Task: estimate the PBE+D4 result for Cu2BiSbO4 (P2_1/m, monoclinic).
Answer: unit cell volume 232.3 Å³ and number of formula units Z 2

Task: estimate the BEEF-vdW result for Hf4MnPd3 (P4/mmm, tetragonal).
Answer: unit cell volume (8 atoms) 142.4 Å³

Q: What does r²SCAN+rVV10 give for LiMn2Zn2P3 (P3m1, trigonal)?
A: The unit cell volume (Z = 1) is 137.3 Å³.

Q: What does SevenNet-0 (machine-learned potential) give for TiSiO4 (P2, monoclinic)?
A: The unit cell volume is 301.6 Å³ and the number of atoms in the cell is 18.